First-principles data

Q: What does r2SCANh give for CdSe (space group Fm-3m)?
A: The magnetic moment is 0.0 μB per atom.

Task: estimate the r2SCAN result for anhydrite (anhydrous calcium sulfate) (space group Cmcm).
Answer: magnetic moment 0.0 μB per atom

Q: What does r2SCAN give for rhombohedral Fe<sub>3</sub>O<sub>2</sub>(O<sub>2</sub>)<sub>3</sub> (space group R-3m) (remark: the magnetic order is undecided)?
A: The magnetic moment is 0.5 μB per atom.

Q: What does r2SCAN give for monoclinic intermetallic YFeAl<sub>4</sub> (space group P2<sub>1</sub>/m)?
A: The magnetic moment is 0.0 μB per atom.

Q: What does HSE06+D3(BJ) give for monoclinic hafnium vanadium selenide HfVSe<sub>4</sub> (space group P2/m)?
A: The magnetic moment is 0.2 μB per atom.

Task: estimate the r2SCAN result for orthorhombic beryllium gallium aluminum oxide BeGaAlO<sub>4</sub> (space group Pnma).
Answer: magnetic moment 0.0 μB per atom

Task: estimate the r2SCAN result for hexagonal cerium cobalt tin hydride CeCoSnH<sub>2</sub> (space group P6<sub>3</sub>/mmc).
Answer: magnetic moment 0.0 μB per atom

Q: What does r2SCAN+rVV10 give for tetragonal NdZnSbO (space group P4/nmm) (remark: 4f moments left out)?
A: The magnetic moment is 0.0 μB per atom.

Task: estimate the rMGGAC result for tetragonal intermetallic PtCo<sub>4</sub>Al<sub>5</sub> (space group P4/m).
Answer: magnetic moment 0.2 μB per atom

Task: estimate the r2SCAN result for hexagonal vanadium nitride V<sub>3</sub>N<sub>2</sub> (space group P6<sub>3</sub>/mmc) (remark: the magnetic order is undecided).
Answer: magnetic moment 0.0 μB per atom

Task: estimate the r2SCAN+U result for orthorhombic lithium thallium plutonium fluoride LiTl<sub>2</sub>PuF<sub>6</sub> (space group Pmmn).
Answer: magnetic moment 0.5 μB per atom

Task: estimate the HISS result for Nb2MnSi2 (space group P4/mbm) (remark: not the ground state).
Answer: magnetic moment 0.6 μB per atom

Task: estimate the PBEsol result for monoclinic hafnium zirconium vanadium nitride HfZr<sub>2</sub>VN<sub>4</sub> (space group Cm).
Answer: magnetic moment 0.0 μB per atom

Task: estimate the r2SCAN+SOC result for FeIr3 (space group P63/mmc) (remark: not the ground state).
Answer: magnetic moment 0.8 μB per atom

Q: What does r2SCAN give for Fe8Si (space group I4/mmm)?
A: The magnetic moment is 2.3 μB per atom.

Q: What does r2SCAN give for cubic intermetallic Nb<sub>6</sub>VRh (space group Pm-3)?
A: The magnetic moment is 0.2 μB per atom.